First-principles data

* Sc3PdGe3 in C2/m: r2SCAN plasma energy 2.60 eV, rms electron group velocity at EF 3.44 ×10⁵ m/s, product of electrical resistivity ρ and carrier mean free path λ 26.6 ×10⁻¹⁶ Ω m², minimum plasma frequency 2.20 eV, ωp,max 3.20 eV, resistivity scaling figure of merit ρλ for the best axis 18.3 ×10⁻¹⁶ Ω m²
* Sr3Cr2MoO9 in P-3m1, trigonal: r²SCAN+U bulk elastic modulus 170 GPa
* MoPt9Cu2 in P4/mmm, tetragonal: r2SCAN EFG Vzz (Mo) 2.22 ×10²¹ V/m², EFG asymmetry (Mo) 0.00, Mo NQCC (absolute value) 1.18 MHz, maximum molybdenum nuclear quadrupole resonance (NQR) frequency 0.354 MHz, EFG Vzz (Cu) 0.61 ×10²¹ V/m², EFG asymmetry (Cu) 0.00
* TiNb6Pt in Amm2: r2SCAN average volume per atom 17.3 Å³ per atom
* Sr3Zn2Al in Pnma, orthorhombic: r2SCAN average Bader charge of Sr 1.24 e, average Bader charge of Zn -1.58 e, average Bader charge of Al -0.56 e
* Nb3Te on Ge(110): r²SCAN with HSE06 band edges (remark: this method failed its lab check) electron Schottky barrier 0.70 eV, hole Schottky barrier -0.05 eV
* Cu2FeSiSe4 in I-42m, tetragonal, at 300 K: r2SCAN lattice contribution to the thermal conductivity along a within one grain of size 100 nm 3.0 W/m·K, intragrain lattice thermal conductivity along b for a grain size of 100 nm 3.0 W/m·K, κL along c in a single 100 nm grain 2.3 W/m·K
* La2Ni2Zn in P4/mbm: r2SCAN DOS at the Fermi level 0.63 per eV per atom
* NdIrIn2 in Cmcm, (010) surface, ending in Nd over 2 In: r2SCAN γ_surf 0.93 J m-2
* Nb2IrSi2 in C2/m: r2SCAN absorption cross section per unit volume of a small sphere in water from 400 to 700 nm 11 μm²/μm³, absorption cross section per unit volume of a small sphere in water from 700 to 1350 nm 4.0 μm²/μm³
* BiMgF5 in C2/c: r2SCAN number of electrons in occupied 6s states per Bi atom 1.9, occupied Bi 6s band center relative to the valence band maximum -6.81 eV, number of electrons in occupied 6p states per Bi atom 0.9, occupied Bi 6p band center relative to the valence band maximum -3.98 eV, number of electrons in occupied 2p states per F atom 5.7, occupied F 2p band center relative to the valence band maximum -2.52 eV
* Si3N4(10-10) [P31c]/CuInS2(110) [I-42d]: r²SCAN+rVV10 with HSE06 band edges valence band lineup (film measured from the substrate) -1.65 eV, conduction band lineup (film measured from the substrate) 3.30 eV
* TiSnTeS3, nanosheet: r2SCAN (remark: doubtful: differences from other cells or methods may come from unequal k-meshes, smearings or other settings) average in-plane Young's modulus Y2D 61.99 N/m
* Eu3Pd2Sn2 in Pbcm: r2SCAN average volume of europium atoms by Bader partitioning 22.2 Å3, average volume of palladium atoms by Bader partitioning 25.4 Å3, average volume of tin atoms by Bader partitioning 33.0 Å3
* YPtCu in Pnma: MS2 average volume per atom 18.3 Å³ per atom
* amorphous hafnium zirconium barium oxide (Hf0.59Zr0.35Ba0.06O1.94): r²SCAN+rVV10 (remark: a learned potential made the glass) gravimetric density 7.754 g cm⁻³, elastic modulus 130.604 GPa, mean coordination of the cations 6.549, average distance between bonded atoms 2.169 Å, energy of formation ΔEf -3.688 eV per atom
* AgMn3(H2AsO4)(AsO4)2 in C2/c, monoclinic: r²SCAN+U number of electrons in occupied 4s states per As atom 0.5, occupied As 4s band center relative to the valence band maximum -10.17 eV, number of electrons in occupied 4p states per As atom 1.2, occupied As 4p band center relative to the valence band maximum -6.26 eV, number of electrons in occupied 2p states per O atom 5.1, occupied O 2p band center relative to the valence band maximum -4.15 eV
* Pt2InTe3 in P-3m1, trigonal: r²SCAN+rVV10 average volume per atom 24.9 Å³ per atom
* CaPdN in P42/mmc: HSE06 heat of formation -0.49 eV per atom
* Ca2Mg3Ir2Ga in Cm, monoclinic: r2SCAN stiffness coefficient c11 73.0 GPa, stiffness coefficient c12 36.3 GPa, stiffness coefficient c13 33.1 GPa, stiffness coefficient c22 110 GPa, stiffness coefficient c23 54.8 GPa, stiffness coefficient c33 88.2 GPa
* KNa2LaI6 in R3: HSE06 theoretical smallest valence-to-conduction band gap at the same k-point 4.635 eV
* ScGaAl2N4 in Cmmm, orthorhombic, -0.75% uniaxial strain along [100]: TM theoretical energy gap 2.22 eV
* RhSnS4 in C2/m, monoclinic: r²SCAN+rVV10 first-neighbor distance r(Rh–S) 2.36 Å, first-neighbor distance r(Sn–S) 2.56 Å
* Bi2Ti4O11 in C2/c, N on O's site, site 8f at 0.18 0.26 0.72: r²SCAN with HSE06 band edges no-phonon line energy for electron trapping by the defect in charge state 0 2.41 eV, reorganization energy for electron capture by the q = 0 defect 0.95 eV, ⟨ħω⟩ (e⁻ capture, initial q = 0) 49 meV, lower-bound Huang-Rhys factor for capture of an electron by the defect with charge 0 19.2, configuration-coordinate crossing-point barrier for electron capture by the 0 charge state 0.56 eV, photoluminescence peak energy for radiative recombination of a conduction-band electron with the defect in charge state 0 1.46 eV